{"compound": "tetragonal Ti2W", "space_group": "I4/mmm", "method": "vdW-DF2", "cell volume [Å³]": 104.6, "number of atoms in the cell": 6}
{"compound": "antiperovskite K3AuO", "method": "DFT-LDA", "cell volume (Z = 1) [Å³]": 129.8}
{"compound": "hexagonal HfAgGa", "space_group": "P-6m2", "method": "HSE06 hybrid DFT", "cell volume (3 atoms) [Å³]": 54.15, "volume per atom [Å³]": 18.05}
{"compound": "Mn3CoNi4Al8", "space_group": "I4/mmm", "method": "rVV10", "cell volume [Å³]": 395.3, "number of formula units Z": 2}
{"compound": "rhombohedral PbSb2O6", "space_group": "R3", "method": "r²SCAN+rVV10", "cell volume (hexagonal axes, 27 atoms) [Å³]": 389.4}
{"compound": "orthorhombic Zn5MnO4(BO3)2", "space_group": "Pmc21", "method": "r²SCAN+U", "cell volume (Z = 2) [Å³]": 348.1}
{"compound": "monoclinic NaBaP3O6N3H3", "space_group": "C2/m", "method": "r2SCAN meta-GGA", "cell volume (68 atoms) [Å³]": 800.4}
{"compound": "MnFeIr2", "space_group": "P4/mmm", "method": "r2SCAN meta-GGA", "cell volume (Z = 1) [Å³]": 54.04}